Calculated properties

Formula & Symmetry & Case & Method & Energy liberated by reaction with solid Al [eV per Al atom] & First-step aluminum uptake by weight of starting material [%] \\
\hline
ZrNi2Al5 & I4/mmm & species: Al, start: crystal & r²SCAN & 0.31 & 7.9 \\